At the r²SCAN+rVV10 level, CsAgHfSe3 in P21/m shows a mean electron mass of 0.77 m_e. According to r²SCAN+rVV10, Na3Tb2ScTe6 in #12 has a mean electron mass of 0.54 m_e.